First-principles data

Calculations on holes in BaAu2F12 (space group P-4m2) with r2SCAN + spin-orbit coupling (remark: The holes are so heavy that they may hop rather than move in bands, which the calculation assumes) yield a Seebeck coefficient at 900 K (doping 1e+18 per cm³) of 812 μV/K, a Seebeck coefficient at 900 K (doping 1e+19 per cm³) of 614 μV/K, a Seebeck coefficient at 900 K (doping 1e+20 per cm³) of 416 μV/K and a Seebeck coefficient at 900 K (doping 1e+21 per cm³) of 216 μV/K.
Calculations on electron transport in pharmacolite (CaHAsO4·2H2O) with r2SCAN + spin-orbit coupling yield a Seebeck coefficient at 900 K (doping 1e+18 per cm³) of -556 μV/K, a Seebeck coefficient at 900 K (doping 1e+19 per cm³) of -359 μV/K and a Seebeck coefficient at 900 K (doping 1e+20 per cm³) of -174 μV/K.
Calculations on holes in Sb1 Se1 (space group Imm2) with HSE06 + spin-orbit coupling yield a Seebeck coefficient at 900 K (doping 1e+18 per cm³) of -4 μV/K, a Seebeck coefficient at 900 K (doping 1e+19 per cm³) of 17 μV/K, a Seebeck coefficient at 900 K (doping 1e+20 per cm³) of 128 μV/K and a Seebeck coefficient at 900 K (doping 1e+21 per cm³) of 87 μV/K.
With HSE06 + spin-orbit coupling, we obtain for holes in Ag1 O6 Sb1 Sr3 (space group R-3c) a Seebeck coefficient at 900 K (doping 1e+18 per cm³) of 825 μV/K, a Seebeck coefficient at 900 K (doping 1e+19 per cm³) of 627 μV/K, a Seebeck coefficient at 900 K (doping 1e+20 per cm³) of 428 μV/K and a Seebeck coefficient at 900 K (doping 1e+21 per cm³) of 229 μV/K.
Calculations on holes in Al1 Cu2 Ga1 Se4 (space group I-4) with r2SCAN + spin-orbit coupling (remark: The undoped crystal's own electrons and holes change the coefficient by 10 μV/K or more up to 10¹⁸ per cm³ at 900 K, and the second set's often at heavier doping and lower temperature too. Those values hang on the gap, and on giving electrons and holes the same relaxation time. r2SCAN usually makes a gap too narrow. HSE06 gives these bands a gap of 1.73 eV) yield a Seebeck coefficient at 900 K (doping 1e+18 per cm³) of 659 μV/K, a Seebeck coefficient at 900 K (doping 1e+19 per cm³) of 544 μV/K, a Seebeck coefficient at 900 K (doping 1e+20 per cm³) of 351 μV/K and a Seebeck coefficient at 900 K (doping 1e+21 per cm³) of 177 μV/K.
Calculations on holes in RhSbS4 (space group C2/m) with r2SCAN + spin-orbit coupling (remark: The undoped crystal's own electrons and holes change the coefficient by 10 μV/K or more up to 10¹⁸ per cm³ at 900 K, and the second set's often at heavier doping and lower temperature too. Those values hang on the gap, and on giving electrons and holes the same relaxation time. r2SCAN usually makes a gap too narrow. HSE06 gives these bands a gap of 1.69 eV) yield a Seebeck coefficient at 900 K (doping 1e+18 per cm³) of 744 μV/K, a Seebeck coefficient at 900 K (doping 1e+19 per cm³) of 614 μV/K, a Seebeck coefficient at 900 K (doping 1e+20 per cm³) of 416 μV/K and a Seebeck coefficient at 900 K (doping 1e+21 per cm³) of 218 μV/K.
Calculations on electrons in KCuHfS3 (space group Cmcm) with r2SCAN + spin-orbit coupling (remark: The undoped crystal's own electrons and holes change the coefficient by 10 μV/K or more up to 10¹⁸ per cm³ at 900 K, and the second set's often at heavier doping and lower temperature too. Those values hang on the gap, and on giving electrons and holes the same relaxation time. r2SCAN usually makes a gap too narrow. HSE06 gives these bands a gap of 1.64 eV) yield a Seebeck coefficient at 900 K (doping 1e+18 per cm³) of -472 μV/K, a Seebeck coefficient at 900 K (doping 1e+19 per cm³) of -517 μV/K, a Seebeck coefficient at 900 K (doping 1e+20 per cm³) of -324 μV/K and a Seebeck coefficient at 900 K (doping 1e+21 per cm³) of -125 μV/K.
Calculations on holes in Ag2 Cd1 S1 Si1 Te3 (space group Cm) with r2SCAN + spin-orbit coupling (remark: The undoped crystal's own electrons and holes change the coefficient by 10 μV/K or more up to 10¹⁹ per cm³ at 900 K, and the second set's often at heavier doping and lower temperature too. Those values hang on the gap, and on giving electrons and holes the same relaxation time. r2SCAN usually makes a gap too narrow. HSE06 gives these bands a gap of 1.13 eV) yield a Seebeck coefficient at 900 K (doping 1e+18 per cm³) of 202 μV/K, a Seebeck coefficient at 900 K (doping 1e+19 per cm³) of 468 μV/K, a Seebeck coefficient at 900 K (doping 1e+20 per cm³) of 286 μV/K and a Seebeck coefficient at 900 K (doping 1e+21 per cm³) of 122 μV/K.
Calculations on electron transport in B3 In1 O9 Sr3 (space group R-3) with HSE06 + spin-orbit coupling yield a Seebeck coefficient at 900 K (doping 1e+18 per cm³) of -567 μV/K, a Seebeck coefficient at 900 K (doping 1e+19 per cm³) of -370 μV/K, a Seebeck coefficient at 900 K (doping 1e+20 per cm³) of -183 μV/K and a Seebeck coefficient at 900 K (doping 1e+21 per cm³) of -41 μV/K.
With HSE06 + spin-orbit coupling, we obtain for holes in CaZn(CO3)2 (space group R-3) a Seebeck coefficient at 900 K (doping 1e+18 per cm³) of 858 μV/K, a Seebeck coefficient at 900 K (doping 1e+19 per cm³) of 659 μV/K, a Seebeck coefficient at 900 K (doping 1e+20 per cm³) of 461 μV/K and a Seebeck coefficient at 900 K (doping 1e+21 per cm³) of 264 μV/K.
With r2SCAN + spin-orbit coupling, we obtain for holes in LaAuSb2 (space group P4/nmm) (remark: The undoped crystal's own electrons and holes change the coefficient by 10 μV/K or more up to 10²¹ per cm³ at 300 K, up to 10²¹ at 600 K and up to 10²¹ at 900 K, and the second set's often at heavier doping and lower temperature too. Those values, of which some even have their sign reversed, hang on the overlap, and on giving electrons and holes the same relaxation time. r2SCAN can close a real gap. HSE06 gives these bands no gap) a Seebeck coefficient at 900 K (doping 1e+18 per cm³) of -26 μV/K, a Seebeck coefficient at 900 K (doping 1e+19 per cm³) of -26 μV/K and a Seebeck coefficient at 900 K (doping 1e+21 per cm³) of -35 μV/K.
With HSE06 + spin-orbit coupling, we obtain for holes in Ba1 Cl2 O8 (space group Fddd) (remark: The holes are so heavy that they may hop rather than move in bands, which the calculation assumes) a Seebeck coefficient at 900 K (doping 1e+18 per cm³) of 870 μV/K, a Seebeck coefficient at 900 K (doping 1e+19 per cm³) of 672 μV/K, a Seebeck coefficient at 900 K (doping 1e+20 per cm³) of 473 μV/K and a Seebeck coefficient at 900 K (doping 1e+21 per cm³) of 274 μV/K.
With r2SCAN + spin-orbit coupling, we obtain for electron transport in Ba2 Ca1 O1 Sb2 Sr1 (space group Immm) (remark: The undoped crystal's own electrons and holes change the coefficient by 10 μV/K or more up to 10¹⁸ per cm³ at 900 K, and the second set's often at heavier doping and lower temperature too. Those values hang on the gap, and on giving electrons and holes the same relaxation time. r2SCAN usually makes a gap too narrow. HSE06 gives these bands a gap of 0.76 eV) a Seebeck coefficient at 900 K (doping 1e+18 per cm³) of -227 μV/K, a Seebeck coefficient at 900 K (doping 1e+19 per cm³) of -280 μV/K and a Seebeck coefficient at 900 K (doping 1e+20 per cm³) of -124 μV/K.
Calculations on holes in Na2 O6 Sn1 Te1 (space group P21/c) with r2SCAN + spin-orbit coupling yield a Seebeck coefficient at 900 K (doping 1e+18 per cm³) of 865 μV/K, a Seebeck coefficient at 900 K (doping 1e+19 per cm³) of 667 μV/K, a Seebeck coefficient at 900 K (doping 1e+20 per cm³) of 468 μV/K and a Seebeck coefficient at 900 K (doping 1e+21 per cm³) of 270 μV/K.
Calculations on holes in stannite-type Cu2ZnGeS4 with HSE06 + spin-orbit coupling yield a Seebeck coefficient at 900 K (doping 1e+18 per cm³) of 724 μV/K, a Seebeck coefficient at 900 K (doping 1e+19 per cm³) of 527 μV/K, a Seebeck coefficient at 900 K (doping 1e+20 per cm³) of 333 μV/K and a Seebeck coefficient at 900 K (doping 1e+21 per cm³) of 165 μV/K.
With HSE06 + spin-orbit coupling, we obtain for holes in ordered Mg0.8Zn0.2Se (space group R3m) a Seebeck coefficient at 900 K (doping 1e+18 per cm³) of 654 μV/K, a Seebeck coefficient at 900 K (doping 1e+19 per cm³) of 457 μV/K, a Seebeck coefficient at 900 K (doping 1e+20 per cm³) of 270 μV/K and a Seebeck coefficient at 900 K (doping 1e+21 per cm³) of 136 μV/K.
With r2SCAN + spin-orbit coupling, we obtain for electron transport in Al2 C1 N1 O1 Sc1 (space group R-3m) (remark: The undoped crystal's own electrons and holes change the coefficient by 10 μV/K or more up to 10¹⁹ per cm³ at 600 K and up to 10²⁰ at 900 K, and the second set's often at heavier doping and lower temperature too. Those values, of which some even have their sign reversed, hang on the gap, and on giving electrons and holes the same relaxation time. r2SCAN usually makes a gap too narrow. HSE06 gives these bands a gap of 1.08 eV) a Seebeck coefficient at 900 K (doping 1e+18 per cm³) of 147 μV/K, a Seebeck coefficient at 900 K (doping 1e+19 per cm³) of 98 μV/K, a Seebeck coefficient at 900 K (doping 1e+20 per cm³) of -266 μV/K and a Seebeck coefficient at 900 K (doping 1e+21 per cm³) of -210 μV/K.
Calculations on holes in Bi3 S6 Sb1 (space group P21/m) with HSE06 + spin-orbit coupling yield a Seebeck coefficient at 900 K (doping 1e+18 per cm³) of 636 μV/K, a Seebeck coefficient at 900 K (doping 1e+19 per cm³) of 546 μV/K, a Seebeck coefficient at 900 K (doping 1e+20 per cm³) of 350 μV/K and a Seebeck coefficient at 900 K (doping 1e+21 per cm³) of 161 μV/K.
Calculations on holes in Al1 B6 O18 Sc1 Sr6 (space group R-3) with HSE06 + spin-orbit coupling (remark: The holes are so heavy that they may hop rather than move in bands, which the calculation assumes) yield a Seebeck coefficient at 900 K (doping 1e+18 per cm³) of 870 μV/K, a Seebeck coefficient at 900 K (doping 1e+19 per cm³) of 672 μV/K, a Seebeck coefficient at 900 K (doping 1e+20 per cm³) of 473 μV/K and a Seebeck coefficient at 900 K (doping 1e+21 per cm³) of 274 μV/K.
With HSE06 + spin-orbit coupling, we obtain for electron transport in O9 P3 Sn1 (space group P312) a Seebeck coefficient at 900 K (doping 1e+18 per cm³) of -647 μV/K, a Seebeck coefficient at 900 K (doping 1e+19 per cm³) of -449 μV/K, a Seebeck coefficient at 900 K (doping 1e+20 per cm³) of -252 μV/K and a Seebeck coefficient at 900 K (doping 1e+21 per cm³) of -56 μV/K.
With HSE06 + spin-orbit coupling, we obtain for electron transport in Al2 Se3 (space group Cc) a Seebeck coefficient at 900 K (doping 1e+18 per cm³) of -570 μV/K, a Seebeck coefficient at 900 K (doping 1e+19 per cm³) of -380 μV/K, a Seebeck coefficient at 900 K (doping 1e+20 per cm³) of -233 μV/K and a Seebeck coefficient at 900 K (doping 1e+21 per cm³) of -112 μV/K.
With HSE06 + spin-orbit coupling, we obtain for electron transport in Be2 La2 O5 (space group C2/c) a Seebeck coefficient at 900 K (doping 1e+18 per cm³) of -762 μV/K, a Seebeck coefficient at 900 K (doping 1e+19 per cm³) of -563 μV/K, a Seebeck coefficient at 900 K (doping 1e+20 per cm³) of -365 μV/K and a Seebeck coefficient at 900 K (doping 1e+21 per cm³) of -167 μV/K.
Calculations on holes in NaClO4·2H2O (space group P-1) with r2SCAN + spin-orbit coupling (remark: The holes are so heavy that they may hop rather than move in bands, which the calculation assumes) yield a Seebeck coefficient at 900 K (doping 1e+18 per cm³) of 888 μV/K, a Seebeck coefficient at 900 K (doping 1e+19 per cm³) of 689 μV/K, a Seebeck coefficient at 900 K (doping 1e+20 per cm³) of 491 μV/K and a Seebeck coefficient at 900 K (doping 1e+21 per cm³) of 292 μV/K.
With HSE06 + spin-orbit coupling, we obtain for electron transport in Ga5 Hf1 La3 O14 (space group P321) a Seebeck coefficient at 900 K (doping 1e+18 per cm³) of -527 μV/K, a Seebeck coefficient at 900 K (doping 1e+19 per cm³) of -330 μV/K and a Seebeck coefficient at 900 K (doping 1e+20 per cm³) of -151 μV/K.